* BaPt2O5 [C2/c, monoclinic]: r2SCAN unit cell volume (Z = 8) 986.9 Å³
* Sc3CuSi2 [Pnma]: r2SCAN unit cell volume 441.4 Å³, number of atoms in the cell 24, volume per atom 18.39 Å³
* Al2GeTe [I-42d]: HSE06+D3 conventional cell volume (16 atoms) 411.5 Å³
* AcSi3N5 [P212121, orthorhombic]: r2SCAN unit cell volume 441.4 Å³, number of atoms in the cell 36